Computed values

## Ir2SOCl2 (Pm)
r2SCAN+D3(BJ) results
cell volume V (Z = 1): 104.4 Å³
volume per atom: 17.39 Å³

## vanadium phosphide (P-6m2)
PET-OMAD-S (machine-learned potential) results
unit cell volume: 25.73 Å³
number of atoms in the cell: 2

## SnHfGe2O8 (P2)
DFT (PBEsol) results
cell volume: 127.5 Å³
number of atoms in the cell: 12

## ZrNi4As2 (P42/mnm)
DFT (PBEsol) results
unit-cell volume (14 atoms): 181.8 Å³
volume per atom: 12.98 Å³

## In3Sn (Cmmm)
PET-OMAD-S (machine-learned potential) results
remark: doubtful: it relaxed to a cell whose proportions differ from the given one's by over 8%
unit cell volume (Z = 2): 206.5 Å³
volume per atom: 25.81 Å³

## La4Pt3AuGe8 (Cm)
DFT (PBEsol) results
conventional cell volume (32 atoms): 669.6 Å³

## Tl4Ga4SSe7 (P3m1)
PBE+D3(BJ) results
volume of the unit cell: 434.9 Å³
number of atoms in the cell: 16

## digallium triselenide (R-3c)
TM results
unit-cell volume (hexagonal axes): 638.1 Å³
number of atoms in the cell: 30

## KNaCu2TeSe (C2/m)
hybrid DFT (HSE06) results
volume of the conventional unit cell (24 atoms): 589.2 Å³

## CdZn2S2Te (Imm2)
DFT (r2SCAN) results
volume of the conventional unit cell (12 atoms): 290.4 Å³
volume per atom: 24.20 Å³

## CsTa(PO4)2 (P-3)
r2SCAN+rVV10 results
cell volume V: 193.4 Å³
number of atoms in the cell: 12

## W2MoZrS8 (P-6m2)
GFN1-xTB (tight binding) results
remark: doubtful: it relaxed to a cell whose proportions differ from the given one's by over 8%
volume of the unit cell: 218.0 Å³
number of atoms in the cell: 12

## GdPt3Si (P4mm)
DFT (r2SCAN) results
cell volume: 89.25 Å³
number of formula units Z: 1

## cesium lanthanum double tungstate (P-3m1)
DFT (r2SCAN) results
unit cell volume: 275.8 Å³
number of formula units Z: 1

## Co2FeGe (Pm-3m)
DFT (r2SCAN) results
conventional cell volume: 187.5 Å³
number of atoms in the cell: 16

## CaCu2O4 (I41/a)
DFT (r2SCAN) results
conventional cell volume (Z = 4): 306.0 Å³

## CoPtPdNi5 (P4/mmm)
DFT-LDA results
volume of the conventional unit cell: 90.24 Å³
number of atoms in the cell: 8

## RbKAuBr4 (Pmmm)
MACE-MPA-0 (machine-learned potential) results
unit-cell volume: 272.6 Å³
number of formula units Z: 1
volume per atom: 38.94 Å³

## Hf3Ge7TcSiF32 (Pm)
r2SCAN+rVV10 results
volume of the conventional unit cell (44 atoms): 643.7 Å³

## Ru (Im-3m)
EAM (force field) results
conventional cell volume: 26.75 Å³
number of atoms in the cell: 2
volume per atom: 13.37 Å³

## GeC2N4 (Pn-3m)
vdW-DF3-opt2 results
cell volume V: 326.9 Å³
number of atoms in the cell: 14

## MgHgHF3 (Cmcm)
SevenNet-0 (machine-learned potential) results
unit-cell volume (24 atoms): 340.1 Å³

## LiRh (P-6m2)
DFT (PBE) results
cell volume: 26.78 Å³
number of formula units Z: 1
volume per atom: 13.39 Å³

## LiRhAl2 (Fm-3m)
DFT (PBEsol) results
volume of the conventional unit cell: 213.9 Å³
number of atoms in the cell: 16

## strontium yttrium tantalate (P21/c)
DFT (PBEsol) results
unit cell volume: 277.6 Å³
number of atoms in the cell: 20
volume per atom: 13.88 Å³

## SrPt2Ge2 (P4/nmm)
r2SCAN+rVV10 results
volume of the unit cell (Z = 2): 194.3 Å³

## YLuBi2 (P4/mmm)
hybrid DFT (HSE06) results
volume of the unit cell: 122.7 Å³
number of formula units Z: 1
volume per atom: 30.68 Å³

## TaMoN2 (P2)
DFT (PBEsol) results
unit cell volume (4 atoms): 41.09 Å³
volume per atom: 10.27 Å³

## SrC2 (C2/m)
PET-OMAD-S (machine-learned potential) results
conventional cell volume (12 atoms): 224.6 Å³

## TaNi3 (Pmmn)
PET-OMAD-S (machine-learned potential) results
unit cell volume (8 atoms): 95.04 Å³

## cesium hexachlorogermanate (Fm-3m)
vdW-DF-cx results
cell volume (Z = 4): 1057 Å³

## KFeI4 (I41/a)
r2SCAN+rVV10 results
unit cell volume: 987.6 Å³
number of formula units Z: 4
volume per atom: 41.15 Å³